Calculated properties

| crystal | space group | method | result |
|---|---|---|---|
| PbBrF | P4/nmm | DFT-r2SCAN | volume of the conventional unit cell (Z = 2) 135.2 Å³ |
| rhombohedral C3Sb2Ta5 | R-3m, #166 | PET-OMat-S (machine-learned potential) | volume of the unit cell (hexagonal axes) 447.0 Å³; number of atoms in the cell 30 |
| Sr2CeIrO6 | P21/c | r²SCANh | unit cell volume 280.0 Å³; number of atoms in the cell 20; volume per atom 14.00 Å³ |
| tetragonal ordered In0.75Ga0.25S | I-42m, #121 | PET-OMat-S (machine-learned potential) | unit-cell volume (16 atoms) 405.0 Å³ |
| hexagonal B6HfNbSc | P-6m2, #187 | DFT-PBEsol | unit cell volume 84.90 Å³; number of atoms in the cell 9 |
| hexagonal Ca2Cu3Ga | P63/mmc, #194 | DFT-r2SCAN | unit-cell volume 212.1 Å³; number of formula units Z 2 |
| monoclinic In2O5Ta | C2/c, #15 | DFT-r2SCAN | conventional cell volume (Z = 8) 876.8 Å³; volume per atom 13.70 Å³ |
| rhombohedral F4KY | R-3m, #166 | DFT-PBE | unit-cell volume (hexagonal axes, 18 atoms) 296.7 Å³ |